Calculated properties

Within r2SCAN, Ag6Zn6In in P6/mmm is found to have an E above hull of 31 meV atom⁻¹, an energy of cohesion of 2.21 eV/atom, a total density of states (TDOS) at E_F of 0.23 per eV per atom, an unrenormalized Sommerfeld coefficient γ_0 of 7.0 mJ/(mol K²) and a mass density of 8.96 g/cm³. ThRe4Si2 in Pnnm was studied in r2SCAN, where its E above hull equals 0.0 meV atom⁻¹, its energy of cohesion equals 7.03 eV/atom, its total density of states (TDOS) at E_F equals 0.38 per eV per atom, its unrenormalized Sommerfeld coefficient γ_0 equals 6.23 mJ/(mol K²), its mass density equals 14.62 g/cm³ and its energy of formation including the spin-orbit interaction equals -0.517 eV/atom. Within r2SCAN, TiMnRhIr in F-43m is found to have an E above hull of 0.0 meV atom⁻¹, an energy of cohesion of 5.90 eV/atom, a total density of states (TDOS) at E_F of 0.21 per eV per atom, an unrenormalized Sommerfeld coefficient γ_0 of 1.96 mJ/(mol K²), a mass density of 11.46 g/cm³ and an energy of formation including the spin-orbit interaction of -0.771 eV/atom. Within r2SCAN, YZr2Co2 in I4/mmm is found to have an E above hull of 156 meV atom⁻¹, an energy of cohesion of 5.09 eV/atom, a total density of states (TDOS) at E_F of 0.55 per eV per atom, an unrenormalized Sommerfeld coefficient γ_0 of 6.45 mJ/(mol K²) and a mass density of 6.60 g/cm³. Within r2SCAN, La5Ni2Te in I4/mcm is found to have an E above hull of 57 meV atom⁻¹, an energy of cohesion of 4.46 eV/atom, a total density of states (TDOS) at E_F of 0.90 per eV per atom, an unrenormalized Sommerfeld coefficient γ_0 of 16.96 mJ/(mol K²), a mass density of 6.87 g/cm³ and an energy of formation including the spin-orbit interaction of -0.560 eV/atom. LaYAg in Cmcm was studied in r2SCAN, where its E above hull equals 53 meV atom⁻¹, its energy of cohesion equals 3.80 eV/atom, its total density of states (TDOS) at E_F equals 0.94 per eV per atom, its unrenormalized Sommerfeld coefficient γ_0 equals 6.66 mJ/(mol K²) and its mass density equals 6.30 g/cm³. Within r2SCAN+rVV10, Tl2RhBr6 in Fm-3m is found to have an E above hull of 39 meV atom⁻¹, an energy of cohesion of 2.83 eV/atom, a total density of states (TDOS) at E_F of 0.77 per eV per atom, an unrenormalized Sommerfeld coefficient γ_0 of 16.20 mJ/(mol K²), a mass density of 6.42 g/cm³ and an energy of formation including the spin-orbit interaction of -0.633 eV/atom. Within r2SCAN, SrCaAgZn in F-43m is found to have an E above hull of 79 meV atom⁻¹, an energy of cohesion of 2.25 eV/atom, a total density of states (TDOS) at E_F of 0.80 per eV per atom, an unrenormalized Sommerfeld coefficient γ_0 of 7.56 mJ/(mol K²) and a mass density of 4.60 g/cm³. Within r2SCAN, MgAu2In2 in Pmmn is found to have an E above hull of 19 meV atom⁻¹, an energy of cohesion of 3.08 eV/atom, a total density of states (TDOS) at E_F of 0.27 per eV per atom, an unrenormalized Sommerfeld coefficient γ_0 of 3.20 mJ/(mol K²), a mass density of 10.14 g/cm³ and an energy of formation including the spin-orbit interaction of -0.425 eV/atom. Within r2SCAN+rVV10, La2SiTe in R-3m is found to have an E above hull of 28 meV atom⁻¹, an energy of cohesion of 5.30 eV/atom, a total density of states (TDOS) at E_F of 0.10 per eV per atom, an unrenormalized Sommerfeld coefficient γ_0 of 0.96 mJ/(mol K²), a mass density of 5.55 g/cm³ and an energy of formation including the spin-orbit interaction of -1.359 eV/atom. Within r2SCAN, Mg4Ir2InGe in P-6m2 is found to have an E above hull of 58 meV atom⁻¹, an energy of cohesion of 3.82 eV/atom, a total density of states (TDOS) at E_F of 0.57 per eV per atom, an unrenormalized Sommerfeld coefficient γ_0 of 10.80 mJ/(mol K²), a mass density of 7.59 g/cm³ and an energy of formation including the spin-orbit interaction of -0.389 eV/atom. Within r2SCAN, Y4Mg7Ge6 in C2/m is found to have an E above hull of 32 meV atom⁻¹, an energy of cohesion of 3.66 eV/atom, a total density of states (TDOS) at E_F of 0.31 per eV per atom, an unrenormalized Sommerfeld coefficient γ_0 of 12.4 mJ/(mol K²) and a mass density of 4.32 g/cm³.